Computed values

zirconium vanadium iodide (ZrVI$_6$) (space group P-31m) by HSE06+D3(BJ) (remark: not the ground state) => total magnetic moment 3.00 μB per formula unit